Calculations on Ga3InAs4 (space group #6) with r2SCAN meta-GGA yield a unit cell volume of 193.0 Å³ and a number of formula units Z of 1.